Calculated properties

B₂GaNP₂ [P3m1] by PBEsol+D4+SOC -> formation energy per atom -0.50 eV per atom
CoIr₃Tc₆ [P2₁/m] by r2SCAN -> theoretical density 14.74 g/cm3, formation energy ΔE_cp relative to the most competing phases 29 meV per atom